Computed values

r²SCAN run on triclinic BaGa3AlThN6(110) slab (space group P1, triclinic) finished: surface formation energy = 1.2 J/m2
r²SCAN+rVV10 run on triclinic TlP15 (space group P-1, triclinic) finished: Tl 6s PDOS per atom integrated over occupied states = 1.9, DOS-weighted average of E − E_VBM over occupied Tl 6s states = -4.41 eV, Tl 6p PDOS per atom integrated over occupied states = 1.1, DOS-weighted average of E − E_VBM over occupied Tl 6p states = -3.74 eV, P 3p PDOS per atom integrated over occupied states = 3.3, DOS-weighted average of E − E_VBM over occupied P 3p states = -3.96 eV
r²SCAN+rVV10 run on C12H10Br3N2Sb (space group P-1) finished: bulk/shear modulus ratio = 2.41, longitudinal wave velocity = 3.29 km s⁻¹, shear wave velocity = 1.70 km s⁻¹, mean sound velocity v_m = 1.91 km s⁻¹, Debye temperature (Θ_D) = 243 K, lower limit of lattice thermal conductivity = 0.68 W/(m·K)
AM05 run on hexagonal CdAl2C (space group P63/mmc, hexagonal) finished: density of states within about 0.2 eV of the Fermi energy = 0.308 states/eV per atom
r²SCAN run on trigonal LaPtAlO6 (space group P312, trigonal) finished: energy above hull (E_hull) = 130 meV per atom, E_coh = 5.47 eV per atom, mass density = 6.50 g/cc, formation energy with SOC = -2.127 eV per atom
r²SCAN run on AmN (space group Fm-3m) finished: real part of the dielectric function at 633 nm = 2.8, ε_2 at 633 nm = 4.0
r²SCAN run on monoclinic Fe3GeC (space group C2/c, monoclinic) finished: max. atomic-sphere spin moment m_s = 2.23 Bohr magnetons, altermagnetic stabilisation energy, min E_other − min E_AM = -17 meV per magnetic atom
GGA-PBEsol run on hexagonal PdS (space group P63/mmc, hexagonal), (0001) plane strained biaxially by +2%, remaining dimensions unchanged finished: calculated band gap E_g = 0.0 eV [measured: unstrained PdS (P42/m): band gap = 1.6 eV]
r²SCAN with HSE06 band edges run on monoclinic Ca2Ge3O8 (space group C2/m, monoclinic), N_O, 4i site at (0.1, 0, 0.4) (remark: further charges may be stable) finished: ZPL energy for electron capture by the 0 charge state = 2.98 eV, reorganisation energy λ for electron capture by a centre of charge 0 = 1.20 eV, average phonon energy for electron capture in charge state 0 = 68 meV, Huang–Rhys factor (lower bound) for electron capture in the 0 charge state = 17.7, classical CC-diagram barrier to nonradiative electron trapping by a defect of charge 0 = 0.66 eV, PL band maximum ħω_max for radiative capture of a CBM electron in charge state 0 = 1.78 eV
GGA-PBEsol run on rhombohedral Co3Si2 (space group R-3m, rhombohedral), same cell size and shape as Co3Ge2 finished: net magnetization = 0.2 μ_B/atom
MACE-MPA-0 (machine-learned potential) run on tetragonal AgGaCl4 (space group I-4, tetragonal) finished: minimum optical phonon frequency ω_min at the Γ point (imaginary modes negative) = 30.00 cm-1
r²SCAN run on tetragonal NaLuCr2O8 (space group I-4m2, tetragonal) finished: energy above hull (E_hull) = 0.0 meV per atom, E_coh = 5.29 eV per atom, mass density = 4.67 g/cc
HSE run on tetragonal Mg2SnSiN4 (space group I-42m, tetragonal) finished: calculated band gap E_g = 2.7 eV
r²SCAN+U run on triclinic Ca4Fe9O17 (space group P1, triclinic) finished: first-neighbor distance r(Fe–O) = 1.85 angstrom, first-neighbor distance r(Ca–O) = 2.24 angstrom
r²SCAN run on ScHfAg (space group P21/m) finished: density of states within about 0.4 eV of the Fermi energy = 0.811 states/eV per atom
r²SCAN run on tetragonal Ag2MgGeTe4 (space group I-42m, tetragonal) finished: mass density = 5.34 g/cc, energy relative to competing phases = 15 meV per atom, E_coh = 2.87 eV per atom
r²SCAN run on cubic Cs2PoTeO6 (space group Fm-3m, cubic) finished: bulk elastic modulus = 128 GPa
r²SCAN, from the Fermi surface run on PdAg3H (space group P4/mmm) finished: ⟨ω_p⟩ = 6.96 eV
r²SCAN run on MgIn4Sn5 (space group P4/mmm), 119Sn Mössbauer spectrum finished: average isomer shift relative to CaSnO3 or SnO2 = 2.75 mm/s
r²SCAN run on cubic Ca4MgPt (space group F-43m, cubic) finished: formation enthalpy = -0.5 eV per atom
r²SCAN with spin–orbit coupling run on triclinic FeSi4P4 (space group P1, triclinic), free holes (remark: The undoped crystal's own electrons and holes change the coefficient by 10 μV/K or more up to 10¹⁸ per cm³ at 900 K, and the second set's often at heavier doping and lower temperature too. Those values hang on the gap, and on giving electrons and holes the same relaxation time. r2SCAN usually makes a gap too narrow. HSE06 gives these bands a gap of 1.76 eV) finished: maximum PF/τ at room temperature = 27 ×10¹⁰ W/(m K² s), maximum PF/τ at 600 K = 47 ×10¹⁰ W/(m K² s), maximum PF/τ at 900 K = 56 ×10¹⁰ W/(m K² s)
r²SCAN run on monoclinic MgMn3Au2Te12 (space group P2/m, monoclinic) finished: formation enthalpy = -0.3 eV per atom
RPA@r²SCAN run on orthorhombic VB (space group Pnma, orthorhombic) finished: energy per atom referenced to the Cmcm structure = 5.00 meV per atom
r²SCAN with spin–orbit coupling run on Ba5OSe4 (space group I4), holes finished: thermopower at 900 K for a doping level of 1e+18 cm⁻³ = 743 uV/K, thermopower at 900 K for a doping level of 1e+19 cm⁻³ = 545 uV/K, thermopower at 900 K for a doping level of 1e+20 cm⁻³ = 349 uV/K, thermopower at 900 K for a doping level of 1e+21 cm⁻³ = 166 uV/K